First-principles data

Formula & Space group & System & Method & Surface electron affinity [eV] \\
\hline
Hg3CdS4 & I-42m & (001) surface, ending in half a plane of Hg over 2 S, from the bulk band edges & r²SCAN+rVV10 & 5.47 \\
Na$_{3}$NbSe$_{4}$ & I-43m, no. 217 & (001) surface, slab thickness = 18.4 Å & PBEsol & 4.38 \\
discandium trisulfide & R-3, no. 148 & (10-11) surface, terminated by half a plane of Sc, with S and S beneath, from the bulk band edges & HSE06 & 3.73 \\
ScSbTe & I4/mmm & (100) surface, 4.1 Å film & WC & 4.14 \\